crystal & space group & functional & theoretical offset of the absorption onset above the band gap [eV] & photon energy hν at the 10 per micron onset of direct absorption [eV] & α$_{direct}$ at λ = 589 nm [per μm] & photovoltaic efficiency limit of a 0.5 μm film from direct optical transitions [%] \\
\hline
BiNTe$_2$Th & P4/nmm & r²SCAN+rVV10 shifted to the HSE06 gap & 0.22 & 1.02 & 48 & 18.2 \\
Cd$_3$In$_2$S$_3$Se$_3$ & R3 & r²SCAN+rVV10 shifted to the HSE06 gap & 0.05 & 3.48 & 2.7 & 23.5 \\